Ti2Rh3Co3 (space group P-4m2) by GGA-PBE (remark: doubtful; another spin order may be lower) => magnetic moment 1.59 μB per formula unit
Co2AlSi (space group Immm) by DFT-LDA (remark: another spin order may be lower) => magnetic moment 0.89 μB per formula unit
LiBa4Bi3O12 (space group Im-3m) by r²SCAN => magnetic moment 0.00 μB per formula unit
LiPO3NH3 (space group R3) by r²SCAN => magnetic moment 0.00 μB per formula unit